r²SCAN predicts that cubic ScTaOs2 (space group Fm-3m) has a volume of the conventional unit cell (16 atoms) of 256.8 Å³.
HISS predicts that tetragonal BaCu2As2 (space group P4/nmm) has a volume of the conventional unit cell (10 atoms) of 198.8 Å³ and a volume per atom of 19.88 Å³.
optB88-vdW predicts that tetragonal La2Ru2GeSi (space group P4mm) has a volume of the conventional unit cell of 132.4 Å³ and a number of formula units Z of 1.
MACE-MPA-0 (machine-learned potential) gives CuBiNb2O6 (space group Pmm2) a volume of the conventional unit cell (Z = 1) of 130.1 Å³ and a volume per atom of 13.01 Å³.
optB86b-vdW predicts that rhombohedral TaSi2P4 (space group R3m) has a volume of the conventional unit cell (hexagonal axes) of 402.1 Å³ and a number of formula units Z of 3.
LDA predicts that FeB-type TiB has a volume of the conventional unit cell (8 atoms) of 81.20 Å³.
PBE predicts that B2 LaMg (space group Pm-3m) has a volume of the conventional unit cell (2 atoms) of 62.44 Å³.
PBEsol predicts that rhombohedral In2O3 (space group R-3m) has a volume of the conventional unit cell (hexagonal axes) of 417.2 Å³, a number of formula units Z of 3 and a volume per atom of 27.81 Å³.
r2SCAN+rVV10 predicts that triclinic Bi2OCl2F2 (space group P-1) has a volume of the conventional unit cell of 272.6 Å³ and a number of formula units Z of 2.
r²SCAN predicts that orthorhombic Mg3Pd2Al9 (space group Immm) has a volume of the conventional unit cell (28 atoms) of 486.1 Å³ and a volume per atom of 17.36 Å³.
PBEsol predicts that GaP (space group R-3m) has a volume of the conventional unit cell (hexagonal axes) of 242.5 Å³, a number of formula units Z of 6 and a volume per atom of 20.21 Å³.
HSE06 predicts that tetragonal ZrVAg2Ga4 (space group P4mm) (remark: doubtful: the cells may be in different spin or electronic states, so their differences needn't come from the stated change) has a volume of the conventional unit cell (8 atoms) of 138.1 Å³ and a volume per atom of 17.27 Å³.
PBEsol gives tetragonal Ru2Co2Zn2SiGe (space group P-4m2) a volume of the conventional unit cell (8 atoms) of 96.39 Å³.
r²SCAN predicts that Zn4Ga2O7 (space group P63/mmc) has a volume of the conventional unit cell (26 atoms) of 290.2 Å³.
rev-vdW-DF2 predicts that hexagonal TaNb5N6 (space group P-62m) has a volume of the conventional unit cell of 127.6 Å³, a number of formula units Z of 1 and a volume per atom of 10.64 Å³.
BEEF-vdW predicts that orthorhombic La2NiAs (space group Pnma) has a volume of the conventional unit cell (Z = 4) of 403.1 Å³ and a volume per atom of 25.19 Å³.